Calculated properties

crystal; symmetry; theory; remark; result
CrZn₇Ir; Imm2; r²SCAN; -; "unit cell volume 252.7 Å³; number of formula units Z 2; volume per atom 14.04 Å³"
rutile RuO₂; -; PBEsol; -; "cell volume V 61.71 Å³; number of atoms in the cell 6; volume per atom 10.29 Å³"
K₄SnSe₄; Pnma; r2SCAN+rVV10; -; "cell volume 1223 Å³; number of formula units Z 4; volume per atom 33.97 Å³"
RbPtPaS₃; Cmcm; r2SCAN+rVV10; -; "unit cell volume 578.9 Å³; number of formula units Z 4"
Ba₆N₃Br₂F; P3̄m1; r²SCAN; -; "conventional cell volume (Z = 1) 325.2 Å³; volume per atom 27.10 Å³"
Fe₆RhAs; I4/mmm; r²SCAN; -; "unit cell volume (Z = 2) 203.8 Å³; volume per atom 12.74 Å³"
WMoTe₄; C2/m; rev-vdW-DF2; -; "conventional cell volume 613.7 Å³; number of formula units Z 4"
Bi2VO4; I4/mmm; r2SCAN+U+rVV10; -; conventional cell volume (Z = 2) 205.0 Å³
SrAu₄Ag; F4̄3m; PET-MAD-S 1.6 (machine-learned potential); -; "unit-cell volume 499.7 Å³; number of atoms in the cell 24"
NiCo₂TiO₅; P1; r2SCAN+U; -; "unit-cell volume 186.3 Å³; number of formula units Z 2"
Mn₅Pt; Cmmm; MACE-MPA-0 (machine-learned potential); -; volume of the conventional unit cell (12 atoms) 150.7 Å³
ZnIn2Te2Se2; C2; PBEsol; -; "conventional cell volume 417.3 Å³; number of atoms in the cell 14"
Fe₂ZrBr₁₀; C2/m; r2SCAN+rVV10; -; "cell volume V 746.7 Å³; number of atoms in the cell 26"
Mg₄RhNi₂Ag; R3̄m; PBEsol; -; "unit cell volume (hexagonal axes) 357.1 Å³; number of atoms in the cell 24; volume per atom 14.88 Å³"
BiFeO₃; R3c; PBEsol; not the ground state; "cell volume (hexagonal axes, 30 atoms) 344.6 Å³; volume per atom 11.49 Å³"
B₅N₂P₂As; Cm; PBEsol; -; "cell volume (Z = 2) 188.3 Å³; volume per atom 9.416 Å³"
marcasite FeTe₂; -; PBE; -; volume of the conventional unit cell (6 atoms) 128.4 Å³
Pt₉CdIn₂; P3̄m1; PET-OMAD-S (machine-learned potential); -; "volume of the unit cell (12 atoms) 190.2 Å³; volume per atom 15.85 Å³"
Ga4ISe2S; Cm; PET-MAD-S 1.6 (machine-learned potential); -; "cell volume 435.4 Å³; number of formula units Z 2"
antifluorite Li₂Te; Fm3̄m; PBE; -; "volume of the unit cell 276.7 Å³; number of formula units Z 4"
PbGeTi₂O₆; I4mm; PET-OMat-S (machine-learned potential); -; conventional cell volume (Z = 2) 280.9 Å³
ordered Zr₀.₂₅Ti₀.₇₅N; Cmmm; SevenNet-0 (machine-learned potential); -; "conventional cell volume 331.3 Å³; number of atoms in the cell 32"
SiGe; Amm2; LDA; -; "volume of the unit cell 329.7 Å³; number of formula units Z 8; volume per atom 20.61 Å³"
Pd3Al; I4/mmm; PBEsol; -; "unit cell volume 114.6 Å³; number of atoms in the cell 8"